DFT results

When N at the Se position (NSe) in ordered ZnSe0.75S0.25 (P-43m) (in the growth that favours it most) is calculated with r²SCAN with HSE06 band edges, the defect formation energy with EF halfway between the VBM and CBM is 1.64 eV. When a vacant Mg site (VMg) in AgInMg2S4 (I-42m) (in the growth that favours it most) is calculated with r²SCAN with HSE06 band edges (remark: further charges may be stable), the defect formation energy with EF halfway between the VBM and CBM is 1.89 eV.